Calculated properties

When Ag2PtF8 [C2/m] is calculated with r2SCAN meta-GGA (remark: has imaginary modes), the minimum phonon frequency (negative if imaginary) is -63 cm⁻¹. When PdAuF5 [C2/c] is calculated with r2SCAN meta-GGA (remark: has imaginary modes), the minimum phonon frequency (negative if imaginary) is -75 cm⁻¹, the largest phonon frequency in the Brillouin zone is 539 cm⁻¹ and the highest zone-centre LO frequency is 539 cm⁻¹. When orthorhombic cesium silver aluminum fluoride CsAgAlF₆ [#62] is calculated with r2SCAN meta-GGA (remark: has imaginary modes), the minimum phonon frequency (negative if imaginary) is -43 cm⁻¹, the largest phonon frequency in the Brillouin zone is 667 cm⁻¹ and the highest zone-centre LO frequency is 667 cm⁻¹. We ran r2SCAN meta-GGA on orthorhombic scandium tantalum oxide Sc₃TaO₇ [#63] (remark: has imaginary modes) and found that its minimum phonon frequency (negative if imaginary) is -163 cm⁻¹ and its largest phonon frequency in the Brillouin zone is 937 cm⁻¹. When orthorhombic scandium aluminum telluride ScAlTe₃ [#40] is calculated with r2SCAN+rVV10 (remark: has imaginary modes), the minimum phonon frequency (negative if imaginary) is -10 cm⁻¹, the largest phonon frequency in the Brillouin zone is 361 cm⁻¹ and the highest zone-centre LO frequency is 361 cm⁻¹. We ran r2SCAN meta-GGA on cubic Cu₃AsF₁₂ [#229] (remark: has imaginary modes) and found that its minimum phonon frequency (negative if imaginary) is -84 cm⁻¹. When monoclinic strontium niobium oxide Sr₃NbO₆ [#14] is calculated with r2SCAN meta-GGA (remark: has imaginary modes), the minimum phonon frequency (negative if imaginary) is -209 cm⁻¹. We ran r2SCAN+U on tetragonal iron tantalum niobium oxide FeTaNbO₆ [#102] (remark: has imaginary modes) and found that its minimum phonon frequency (negative if imaginary) is -40 cm⁻¹ and its largest phonon frequency in the Brillouin zone is 875 cm⁻¹. We ran r2SCAN+rVV10 on monoclinic CeCs₂I₄Br₂ [#12] (remark: has imaginary modes) and found that its minimum phonon frequency (negative if imaginary) is -15 cm⁻¹, its largest phonon frequency in the Brillouin zone is 223 cm⁻¹ and its highest zone-centre LO frequency is 223 cm⁻¹. We ran r2SCAN meta-GGA on SrYAgS3 [C2/m] (remark: has imaginary modes) and found that its minimum phonon frequency (negative if imaginary) is -18 cm⁻¹, its largest phonon frequency in the Brillouin zone is 314 cm⁻¹ and its highest zone-centre LO frequency is 314 cm⁻¹. When orthorhombic barium silver fluoride Ba₃AgF₇ [#63] is calculated with r2SCAN meta-GGA (remark: has imaginary modes), the minimum phonon frequency (negative if imaginary) is -49 cm⁻¹, the largest phonon frequency in the Brillouin zone is 372 cm⁻¹ and the highest zone-centre LO frequency is 372 cm⁻¹. When Sr6InRu2O12 [C2/m] is calculated with r2SCAN meta-GGA (remark: has imaginary modes), the minimum phonon frequency (negative if imaginary) is -70 cm⁻¹. We ran r2SCAN meta-GGA on monoclinic bismuth copper oxide Bi₃CuO₆ [#10] (remark: has imaginary modes) and found that its minimum phonon frequency (negative if imaginary) is -112 cm⁻¹, its largest phonon frequency in the Brillouin zone is 619 cm⁻¹ and its highest zone-centre LO frequency is 616 cm⁻¹. We ran r2SCAN meta-GGA on trigonal ZnBa₃Te₂O₉ [#164] (remark: has imaginary modes) and found that its minimum phonon frequency (negative if imaginary) is -692 cm⁻¹. We ran r2SCAN meta-GGA on monoclinic GaSbF₆ [#12] (remark: has imaginary modes) and found that its minimum phonon frequency (negative if imaginary) is -96 cm⁻¹ and its largest phonon frequency in the Brillouin zone is 595 cm⁻¹. We ran r2SCAN meta-GGA on rhombohedral barium fluorosilicate [#166] (remark: has imaginary modes) and found that its minimum phonon frequency (negative if imaginary) is -24 cm⁻¹, its largest phonon frequency in the Brillouin zone is 823 cm⁻¹ and its highest zone-centre LO frequency is 823 cm⁻¹. We ran r2SCAN+rVV10 on tetragonal lead diselenide [#140] (remark: has imaginary modes) and found that its minimum phonon frequency (negative if imaginary) is -20 cm⁻¹. We ran r2SCAN+U on Cu2MnF8 [I-42m] (remark: has imaginary modes) and found that its minimum phonon frequency (negative if imaginary) is -83 cm⁻¹. We ran r2SCAN meta-GGA on AgP3O8 [C2/m] (remark: has imaginary modes) and found that its minimum phonon frequency (negative if imaginary) is -91 cm⁻¹, its largest phonon frequency in the Brillouin zone is 1310 cm⁻¹ and its highest zone-centre LO frequency is 1309 cm⁻¹.